First-principles data

crystal & symmetry & theory & volume of the unit cell [Å³] & number of formula units Z & volume per atom [Å³] \\
\hline
Sb$_{4}$SeTe$_{5}$ & No. 8 & PET-OMat-S (machine-learned potential) & 689.6 & 2 & 34.48 \\